First-principles data

According to MS-PBEl, V2Co3Ni in Cmmm (at 10 GPa) has a volume of 10.5 Å³ per atom.
At the r2SCAN+rVV10 with HSE06 band edges level, CeO2(111) [Fm-3m] on NaHoS2(0001) [R-3m] (remark: 4f levels left out) shows a valence offset (film less substrate) of -1.69 eV and a conduction offset (film less substrate) of -1.33 eV.
At the PBEsol+DMFT level, Pt4AgPdPb2 in I4/mmm shows a largest lasting moment of a d shell in the paramagnet of 0.040 μB, a largest instantaneous moment of a d shell of 0.711 μB and a mass enhancement of the quasiparticles of 1.014.
According to r2SCAN+rVV10 with HSE06 band edges, Mo2C(010) [Pbcn]/B6P(10-11) [R-3m] (remark: this method failed a lab check: a barrier's change between two metals on one substrate) has an electron barrier of 1.42 eV and a hole barrier of 1.78 eV.
According to r2SCAN+rVV10 shifted to the HSE06 gap, (C6H12N10)Cl2 in #2 has a refractive index at 589 nm (at 37° from b) of 1.57, a refractive index at 589 nm (at 9° from c) of 1.82 and a refractive index at 589 nm (at 29° from a) of 2.28.
At the r2SCAN+rVV10 level, AgRb2ICl4 in #15 shows an electrons per atom (filled shells, Cl 3p) of 5.6 and a band centre from the valence band top (filled shells, Cl 3p) of -2.08 eV.
According to PBEsol, V5MgO12 in #5 has a magnetic moment of 0.17 μB per atom.
At the PBEsol level, PtTiSi in #216 (+2% (110) biaxial strain) shows a volume of 16.9 Å³ per atom.
According to r2SCAN + spin-orbit coupling, TiFeCo2Ir2Ga2 in P-4m2 has an orbital moments (spins along c, Ti) of -0.006 μB and an orbital moments (spins along c, Ir) of 0.009 μB.
At the r²SCAN level, double perovskite DySr2SbO6 shows an electrons per atom (filled shells, O 2p) of 5.1 and a band centre from the valence band top (filled shells, O 2p) of -1.47 eV.
According to r2SCAN and r2SCAN+rVV10, BiRbSiS4 in #14 has a static dielectric constant of 22.4.
According to r²SCAN, Mn6UGe6 in #71 has a mean energy of a set of vacancies of 1.36 eV.
At the r²SCAN level, FeLaGeN in #129 shows a unscreened plasma energy of free electrons of 3.31 eV, a least unscreened plasma energy over polarisations of 2.08 eV, a lowest plasmon of 14.08 eV, a sunlight absorbed by an opaque piece of 61 %, a daylight through a 10 nm film of 41 % and a width of hyperbolic range of 0.00 eV.
At the r2SCAN+rVV10 level, Cmce Ga(100) on P63mc BeO(10-10) shows a shortest distance across of 2.26 Å and an interface dipole of 0.77 eV.
At the BEEF-vdW level, GeBi4Te7 in P-3m1 (+3% shear strain between [1-100] and [0001]) shows an energy relative to the unstrained cell of 1.581 meV/atom and a shear stress of 0.482 GPa.
According to r2SCAN with HSE06 band edges, copper-site nickel in roterbärite (PdCuBiSe3) (remark: further charges may be stable) has a transition level above valence band (+1/0) of 0.65 eV, a transition level below conduction band (+1/0) of 0.36 eV, a transition level above valence band (0/-1) of 0.88 eV and a transition level below conduction band (0/-1) of 0.12 eV.